Computed values

Calculations on SrCaSb (space group I4/mmm) with PET-OMat-S (machine-learned potential) yield a unit cell volume of 419.6 Å³ and a number of formula units Z of 4. With DFT (r2SCAN), we obtain for Y3Ni2In3 (space group #189) a unit cell volume (Z = 1) of 176.2 Å³. With rVV10, we obtain for TiSeHI (space group Cm) a unit cell volume (Z = 2) of 153.3 Å³. Calculations on PtZn (space group #129) with optB88-vdW yield a unit cell volume (Z = 2) of 59.73 Å³. Calculations on KTl2Rh3F12 (space group #166) with DFT (r2SCAN) yield a unit cell volume (hexagonal axes) of 855.9 Å³, a number of atoms in the cell of 54 and a volume per atom of 15.85 Å³. Calculations on La6Tl3In (space group Pmm2) with DFT-PBEsol yield a unit cell volume of 310.8 Å³ and a number of atoms in the cell of 10. With DFT-PBEsol, we obtain for Ba2Si (space group Pnma) a unit cell volume (Z = 4) of 436.5 Å³. With r²SCAN+D3(BJ), we obtain for W3MoS8 (space group Imm2) a unit cell volume (24 atoms) of 430.6 Å³. With rev-vdW-DF2, we obtain for NaBa2AgBr6 (space group R3) (remark: doubtful: it relaxed to a cell whose proportions differ from the given one's by over 8%) a unit cell volume (hexagonal axes) of 1010 Å³ and a number of atoms in the cell of 30. With optB86b-vdW, we obtain for YPt17O36 (space group #164) a unit cell volume of 643.1 Å³ and a number of atoms in the cell of 54. With DFT (r2SCAN), we obtain for YMn4P2 (space group P42/mnm) a unit cell volume of 204.1 Å³ and a number of atoms in the cell of 14. Calculations on ZrMoSe3Te (space group P3m1) with optB88-vdW yield a unit cell volume (Z = 1) of 148.8 Å³.